Computed values

crystal, space group, functional, remark, total magnetic moment [μB/formula unit]
FePt (iron platinum), Pm-3m, AM05, not the ground state, 3.44
MnNiRhSn, F-43m, r2SCAN, -, 4.98
BO4Pa, I41/amd, r2SCAN, -, 0.00
As4Be2CaNa, P4mm, r2SCAN+rVV10, -, 0.00
F5NaNbORb2, I4mm, r2SCAN, -, 0.00
Cs2Nb3O12Tc, P213, r2SCAN, -, 0.00
C5Nd6O6, P-1, r2SCAN, 4f moments left out, 0.00
Al5CrMn2, I4/mmm, r2SCAN, another spin order may be lower, 8.79
Mg14ZnFeO16, P4/mmm, r2SCAN+U, -, 0.00
KS6TaTi2, P-31m, r2SCAN+rVV10, -, 0.00
Ni2In2Ga, P-3m1, r2SCAN, -, 0.00
MoO5Y2, P42/m, r2SCAN, -, 0.00
CdSb2Se2S2, C2/m, r2SCAN+D4, -, 0.00
K2CoCl4 (dipotassium tetrachlorocobaltate), P21/c, r2SCAN+U+rVV10, -, 0.00
Co3Fe2Mn, P4/mmm, HSE06, -, 14.29
O4TaZr, P21/c, HSE06, -, 0.00